Calculated properties

Crystal, Space group, Case, experimental value, Theory, Remark, Result
CrFe5Cu2, I4/mmm, -, -, DFT-r2SCAN, doubtful, density 7.906 g/cm³; mean distance to the nearest neighbour 2.498 Å; lattice constant a 3.533 Å; lattice constant c 15.42 Å; mean distance from the Fe site to its 12 nearest neighbours 2.580 Å
amorphous Sn49In34Mg17 oxide, -, -, -, r2SCAN+rVV10, a learned potential made the glass, density 6.213 g/cm³; Young's modulus 114.930 GPa; mean coordination of the cations 5.571; mean bond length 2.091 Å; formation energy -1.916 eV/atom
W2BiKO8, I-4, -, W2BiKO8 (C2/c): density = 7.57 g/cm³ (single crystal), DFT-r2SCAN, -, density 7.229 g/cm³; mean distance to the nearest neighbour 1.915 Å; lattice constant a 5.391 Å; lattice constant c 11.76 Å; mean distance from the K site to its 8 nearest neighbours 2.637 Å
Pu2Cl2F3, C2/m, -, -, r2SCAN+U, -, density 7.88 g/cm³
a-Te0.47S0.33P0.15Ge0.05, -, -, -, r2SCAN+rVV10, a learned potential made the glass; the alloy has partly unmixed, density 4.24 g/cm³
Pt2UGe2, P4/nmm, -, -, DFT-r2SCAN, -, density 13.7 g/cm³
InAsTe3, R3m, -, -, r2SCAN+rVV10, -, density 6.40 g/cm³; energy above competing phases 41 meV/atom; cohesive energy 2.82 eV/atom
MnNi2O4, Cmmm, -, -, r2SCAN+U, -, density 5.50 g/cm³; energy above competing phases 23 meV/atom
"amorphous indium tin gallium oxide (Sn/(In+Sn+Ga) = 0.36, Ga/(In+Sn+Ga) = 0.15)", -, -, -, r2SCAN+rVV10, a learned potential made the glass, density 6.614 g/cm³; Young's modulus 118.365 GPa; mean coordination of the cations 5.604; mean bond length 2.094 Å; formation energy -1.807 eV/atom
a-Se0.43S0.39As0.18, -, -, -, r2SCAN+rVV10, a learned potential made the glass, density 3.472 g/cm³; Young's modulus 13.064 GPa; mean coordination 2.180; mean bond length 2.288 Å; formation energy 0.044 eV/atom
Ba2GeO3, P-3, -, -, DFT-r2SCAN, -, density 5.58 g/cm³; energy above competing phases 57 meV/atom; cohesive energy 5.22 eV/atom
Mo16V3GaS32, P-43m, -, -, DFT-r2SCAN, -, density 4.90 g/cm³; energy above competing phases 56 meV/atom; cohesive energy 4.80 eV/atom
rutile NbO2, P42/mnm, -, density = 5.9 g/cm³ (rutile type), DFT-r2SCAN, -, density 5.87 g/cm³
BiSn2F, P1, -, -, r2SCAN+rVV10, -, density 6.86 g/cm³; energy above competing phases 67 meV/atom; cohesive energy 3.44 eV/atom; states at Fermi level 0.05 per eV per atom
AgY4Mg3, P4/mmm, -, -, DFT-r2SCAN, -, density 4.191 g/cm³; mean distance to the nearest neighbour 3.231 Å; lattice constant a 3.756 Å; lattice constant c 15.06 Å; mean distance from the Y site to its first shell of neighbours 3.384 Å
LaS3, Cmcm, -, -, rev-vdW-DF2, -, density 4.44 g/cm³; energy above competing phases 229 meV/atom; states at Fermi level 0.20 per eV per atom
a-Se0.37Ge0.29S0.22Sb0.12, -, -, -, r2SCAN+rVV10, a learned potential made the glass, density 4.26 g/cm³
Zn4FeSc2Ge2, I4/mmm, ferromagnetic (110) sheets with alternating magnetization, -, DFT-r2SCAN, -, density 6.029 g/cm³; mean distance to the nearest neighbour 2.599 Å
L12 AlZr3, -, -, density = 5.971 g/cm³ (X-ray density), DFT-r2SCAN, -, density 5.95 g/cm³; energy above competing phases -11 meV/atom; cohesive energy 5.48 eV/atom; states at Fermi level 0.68 per eV per atom
Pb4Se3S, Pm-3m, -, -, r2SCAN+rVV10, -, density 8.05 g/cm³; energy above competing phases 9 meV/atom; cohesive energy 3.61 eV/atom
Zn2PdCo2, I4/mmm, -, -, DFT-r2SCAN, -, density 9.33 g/cm³; cohesive energy 3.52 eV/atom; states at Fermi level 0.49 per eV per atom
perovskite GaTbO3, -, NM calculation, -, r2SCAN+rVV10, -, density 8.36 g/cm³
a-Al0.65Ta0.35Ox, -, -, -, r2SCAN+rVV10, a learned potential made the glass, density 5.26 g/cm³
BaC2, C2/m, -, BaC2 (I4/mmm): density = 3.9 g/cm³ (X-ray density), r2SCAN+rVV10, -, density 3.91 g/cm³; cohesive energy 5.97 eV/atom
amorphous lanthanum zirconium oxynitride (La0.9Zr0.1O0.791N0.506), -, -, -, r2SCAN+rVV10, a learned potential made the glass, density 6.02 g/cm³
BiNi6Sc12, Im-3, -, -, DFT-r2SCAN, -, density 4.92 g/cm³; energy above competing phases 8 meV/atom; cohesive energy 4.55 eV/atom; states at Fermi level 1.05 per eV per atom
ZrHfO, P31m, -, -, DFT-r2SCAN, -, density 10.16 g/cm³; energy above competing phases 16 meV/atom; cohesive energy 6.91 eV/atom; states at Fermi level 0.27 per eV per atom
a-Sn0.31Zn0.3Mg0.24Ga0.15Ox, -, -, -, r2SCAN+rVV10, a learned potential made the glass, density 5.44 g/cm³
CdRb2GeS4, I-4, -, -, DFT-r2SCAN, -, density 3.507 g/cm³; mean distance to the nearest neighbour 2.552 Å; lattice constant a 7.355 Å; mean distance from the Rb site to its first shell of neighbours 3.460 Å
Ga2Mn, P4/mmm, -, -, DFT-r2SCAN, -, density 6.60 g/cm³
WNb6Ti30N39, P-31m, -, -, DFT-r2SCAN, -, density 6.04 g/cm³; energy above competing phases 28 meV/atom; cohesive energy 6.67 eV/atom; states at Fermi level 0.38 per eV per atom
FeUSi, Pnma, NM calculation, -, DFT-r2SCAN, -, density 11.86 g/cm³; cohesive energy 5.19 eV/atom; states at Fermi level 1.515 per eV per atom